FeAg2SbO6 [P21/c, #14]
functional: r2SCAN+U
energy above hull (E_hull): 135 meV per atom
crystal density: 7.03 g/cm³
SOC-corrected formation energy: -0.970 eV per atom

IrLaBN [P4/nmm, #129]
functional: r2SCAN
volume-normalised absorption cross-section of a small spherical particle in water over 400–700 nm: 13 μm²/μm³
volume-normalised absorption cross-section of a small spherical particle in water over 700–1350 nm: 6.7 μm²/μm³

Zn2Ra2FrF9 [R3m, #160]
functional: r2SCAN
energy above hull (E_hull): 15 meV per atom
crystal density: 7.20 g/cm³
SOC-corrected formation energy: -3.288 eV per atom

MgKBr2Cl [P21/m, #11]
functional: r2SCAN+rVV10
electron density-of-states effective mass: 0.36 m0
conduction-band effective DOS at 300 K: 5.4e+18 per cm³
ΔE to next CB: 0.86 eV
hole effective mass: 4.3 m0
hole density-of-states effective mass: 8.1 m0
effective DOS N_v (T = 300 K): 5.8e+20 per cm³